Simulation summary

Task: estimate the vdW-DF result for titanium vanadium molybdenum nitride (TiVMo₂N₂) (Imm2, No. 44).
Answer: enthalpy of formation -0.85 eV/atom

Task: estimate the HSE06 result for HfTaSbTeO₁₀ (Imm2, No. 44) (NSP calculation).
Answer: enthalpy of formation -2.00 eV/atom

Q: What does PBEsol give for vanadium cobalt nickel silicide (V₂CoNiSi₂) (P6̄m2, No. 187) (1:1 superlattice)?
A: The enthalpy of formation is -0.57 eV/atom.

Task: estimate the r2SCAN+rVV10 result for Ag2HgSI2 (Cmc21).
Answer: enthalpy of formation -0.26 eV/atom